DFT results

MgNiO2 (space group P4/mmm), at 300 K by r2SCAN+U -> phonon frequency at 50% of cumulative κ_lat (grain size 100 nm) 200 cm-1, phonon frequency at 90% of cumulative κ_lat (grain size 100 nm) 396 cm-1
copper(II) hexafluoroantimonate (space group P-1, #2), at 300 kelvin by r2SCAN+rVV10 -> phonon frequency at 50% of cumulative κ_lat (grain size 100 nm) 52 cm-1, phonon frequency at 90% of cumulative κ_lat (grain size 100 nm) 220 cm-1
scandium oxyiodide (space group C2/m, #12), at 300 kelvin by r2SCAN+rVV10 -> phonon frequency at 50% of cumulative κ_lat (grain size 100 nm) 73 cm-1, phonon frequency at 90% of cumulative κ_lat (grain size 100 nm) 450 cm-1
half-Heusler LaPdBi, at 300 kelvin by r2SCAN+rVV10 -> phonon frequency at 50% of cumulative κ_lat (grain size 100 nm) 58 cm-1, phonon frequency at 90% of cumulative κ_lat (grain size 100 nm) 92 cm-1